formula & space group & method & remark & result \\
\hline
tetragonal Cu2ZnO4 & I4_1/a & DFT-r2SCAN & - & net magnetic moment 0.00 μB/formula unit \\
orthorhombic Ca2FeO4 & Pbam & r2SCAN+U & - & magnetic moment 4.00 μB per formula unit \\
Cu8MgMn7O16 & P-1 & r2SCAN+U & - & net magnetic moment 27.00 μB per formula unit \\
TmBi2Se4Br & P4/mmm & DFT-HSE06 & another spin order may be lower & magnetic moment 1.86 μB per formula unit \\
Ni4O5 & Cmcm & DFT-r2SCAN & - & magnetic moment per formula unit 6.00 μB \\
monoclinic CrRuO5 & C2/c & HSE06+D3 & - & magnetic moment 0.00 μB per formula unit \\
monoclinic NaRuBi2O6 & P2_1/c & DFT-r2SCAN & not the ground state & total magnetic moment 3.0 μB per formula unit \\
tetragonal Cs2RhF5 & P4/mmm & DFT-PBEsol & - & total spin moment 0.14 μB per formula unit \\
chalcopyrite ZnGeSb2 & - & r2SCAN+D4 & - & total magnetic moment 0.00 μB per formula unit \\
orthorhombic BiIrSe & Pca2_1 & DFT-r2SCAN & - & magnetic moment 0.00 μB/formula unit \\
trigonal AcFeO6Cl & P312 & rSCAN & another spin order may be lower & total magnetic moment per formula unit 2.00 μB \\
Sr3CrS5 & P63/mcm & DFT-r2SCAN & - & net magnetic moment 0.00 μB per formula unit \\
cubic VFeCoGa & F-43m & optB88-vdW+SOC & other calculations of this phase find no net moment & magnetic moment per formula unit 1.00 μB \\
awaruite (FeNi3) & - & DFT-PBEsol & - & total magnetic moment per formula unit 4.66 μB \\
tetragonal La3Ta3N8 & P4/mmm & DFT-r2SCAN & - & net moment per formula unit 0.00 μB \\
tetragonal YNi2BP2 & I4/mmm & DFT-r2SCAN & - & total magnetic moment 0.00 μB per formula unit \\
Cs2RbCl2 & R-3m & rev-vdW-DF2 & - & total magnetic moment per formula unit 0.00 μB \\
TiV2Tc2Co & Cmmm & DFT-r2SCAN & - & total magnetization per formula unit 1.14 μB \\
Ag3GaSnO5 & Cmc21 & r2SCAN+rVV10 & - & magnetic moment 0.00 μB/formula unit \\
triclinic Cr2VMoO8 & P1 & r2SCAN+U & - & net magnetic moment 0.00 μB per formula unit \\
orthorhombic Ti3MoCo2 & Cmmm & optPBE-vdW & - & net magnetic moment 0.43 μB per formula unit \\
triclinic Fe3(SO4)4·14H2O & P-1 & r2SCAN+rVV10 & the magnetic order is undecided & magnetic moment 14.00 μB per formula unit \\
CsMnOsO6 & P-31m & BEEF-vdW & another spin order may be lower & net moment per formula unit 1.97 μB \\
trigonal CoGa & P-31m & DFT-r2SCAN & the magnetic order is undecided & total magnetic moment 0.39 μB per formula unit \\